DFT results

With r2SCAN, we obtain for HfNb$_3$S$_6$ in P6$_3$22 a Hf-5d N(E$_F$) per eV per Hf atom of 1.88, a Nb-4d N(E$_F$) per eV per Nb atom of 0.40 and a S-3p N(E$_F$) per eV per S atom of 0.049.
Calculations on Heusler UNi$_2$Sn with r2SCAN yield a U-6d N(E$_F$) per eV per U atom of 0.47, a U-5f N(E$_F$) per eV per U atom of 2.42, a Ni-3d N(E$_F$) per eV per Ni atom of 0.79, a Sn-5s N(E$_F$) per eV per Sn atom of 0.006 and a Sn-5p N(E$_F$) per eV per Sn atom of 0.44.
Calculations on Hf3Ru3Ge2Si in P-62m with r2SCAN yield a Hf-5d N(E$_F$) per eV per Hf atom of 0.41, a Ru-4d N(E$_F$) per eV per Ru atom of 0.48, a Ge-4s N(E$_F$) per eV per Ge atom of 0.009, a Ge-4p N(E$_F$) per eV per Ge atom of 0.16 and a Si-3p N(E$_F$) per eV per Si atom of 0.20.
Calculations on CaScMg$_4$ in C2/m with r2SCAN yield a Ca-3d N(E$_F$) per eV per Ca atom of 0.57 and a Sc-3d N(E$_F$) per eV per Sc atom of 1.59.
With r2SCAN, we obtain for Y$_2$RuPd in P4/mmm an Y-4d N(E$_F$) per eV per Y atom of 0.40, a Ru-4d N(E$_F$) per eV per Ru atom of 0.43 and a Pd-4d N(E$_F$) per eV per Pd atom of 0.20.
Calculations on Sr$_2$Pt$_7$ in R$\bar{3}$m with r2SCAN yield a Sr-4d N(E$_F$) per eV per Sr atom of 0.12 and a Pt-5d N(E$_F$) per eV per Pt atom of 0.46.
Calculations on Ti$_4$RhN$_2$ in Cmcm with r2SCAN yield a Ti-3d N(E$_F$) per eV per Ti atom of 0.57, a Rh-4d N(E$_F$) per eV per Rh atom of 0.33 and a N-2p N(E$_F$) per eV per N atom of 0.052.
With r2SCAN, we obtain for FeCo in P4mm a Fe-3d N(E$_F$) per eV per Fe atom of 0.29 and a Co-3d N(E$_F$) per eV per Co atom of 0.38.
With r2SCAN, we obtain for Mo$_4$Rh$_5$Zn in P4/mmm a Mo-4d N(E$_F$) per eV per Mo atom of 0.62, a Rh-4d N(E$_F$) per eV per Rh atom of 0.37 and a Zn-3d N(E$_F$) per eV per Zn atom of 0.014.
Calculations on SrAgGe$_2$ in Pnma with r2SCAN yield a Sr-4d N(E$_F$) per eV per Sr atom of 0.27, an Ag-4d N(E$_F$) per eV per Ag atom of 0.066, a Ge-4s N(E$_F$) per eV per Ge atom of 0.017 and a Ge-4p N(E$_F$) per eV per Ge atom of 0.30.
With r2SCAN, we obtain for Sc$_2$Te in Pnma a Sc-3d N(E$_F$) per eV per Sc atom of 1.05, a Te-5s N(E$_F$) per eV per Te atom of 0.007 and a Te-5p N(E$_F$) per eV per Te atom of 0.047.
Calculations on PdTe5 in P2/m with r2SCAN+rVV10 yield a Pd-4d N(E$_F$) per eV per Pd atom of 0.25, a Te-5s N(E$_F$) per eV per Te atom of 0.024 and a Te-5p N(E$_F$) per eV per Te atom of 0.36.
Calculations on Al in R-3m with r2SCAN yield an Al-3p N(E$_F$) per eV per Al atom of 0.24.
Calculations on Zr$_2$NbSn in P4/mmm with r2SCAN yield a Zr-4d N(E$_F$) per eV per Zr atom of 0.62, a Nb-4d N(E$_F$) per eV per Nb atom of 0.88, a Sn-5s N(E$_F$) per eV per Sn atom of 0.017 and a Sn-5p N(E$_F$) per eV per Sn atom of 0.29.
With r2SCAN, we obtain for Fe$_2$MnSi in Fm$\bar{3}$m a Fe-3d N(E$_F$) per eV per Fe atom of 0.81, a Mn-3d N(E$_F$) per eV per Mn atom of 0.52 and a Si-3p N(E$_F$) per eV per Si atom of 0.090.
With r2SCAN, we obtain for Nb$_2$CP MAX phase a Nb-4d N(E$_F$) per eV per Nb atom of 0.52, a C-2p N(E$_F$) per eV per C atom of 0.089 and a P-3p N(E$_F$) per eV per P atom of 0.12.